AgInSiSe4 (I-4) by r2SCAN+rVV10 -> EFG tensor eigenvalue V$_{zz}$ for Si 1.03 ×10²¹ V/m², η$_Q$(Si) 0.00, EFG tensor eigenvalue V$_{zz}$ for Se -23.7 ×10²¹ V/m², η$_Q$(Se) 0.80
GaS$_{0.75}$Se$_{0.25}$ (No. 194), disordered solid solution by r2SCAN+rVV10 -> ΔH$_{mix}$ 3.6 meV per atom, regular solution parameter Ω 0.039 eV per shared site, calculated density 4.21 g/cc, excess volume relative to Vegard's law 0.3 %
rhombohedral Ba$_3$Sb$_2$ (No. 167) by r2SCAN+rVV10 -> electron eff. mass (ab plane) 0.34 mₑ, electron effective mass along the c axis 0.21 mₑ
Pd8Ge2Sb (C2/m) by r²SCAN -> minimum Pd–Ge interatomic distance 2.45 angstrom, minimum Pd–Sb interatomic distance 2.66 angstrom
cubic Hf$_4$Pd$_3$SrO$_{12}$ (No. 204) by r²SCAN -> shear modulus 99.8 GPa, E-modulus 260 GPa, Poisson coefficient 0.30, calculated density 9.02 g/cc, inverse volume compressibility 217 GPa, universal anisotropy 0.16
tetragonal Al$_4$Ga$_3$AgSr$_2$ (No. 115) by r²SCAN -> EFG tensor eigenvalue V$_{zz}$ for Sr -1.97 ×10²¹ V/m², η$_Q$(Sr) 0.74, modulus of the strontium nuclear quadrupole coupling e²Qq/h 14.6 MHz, highest zero-field quadrupole resonance frequency of the Sr nuclei 2.31 MHz, EFG tensor eigenvalue V$_{zz}$ for Ag -6.60 ×10²¹ V/m², η$_Q$(Ag) 0.00
tetragonal Ag$_2$Au$_2$Sr (No. 139), (1 0 0) slab, t$_{film}$ = 8.3 Å by vdW-DF3-opt2 -> work function 3.77 eV
rhombohedral PuIn$_2$KCl$_6$ (No. 146) by r2SCAN+rVV10 -> energy above the convex hull 71 meV per atom, E$_{coh}$ 3.60 eV/atom, calculated density 3.83 g/cc, formation energy E$_f$ calculated with spin–orbit coupling (SOC) -1.810 eV/atom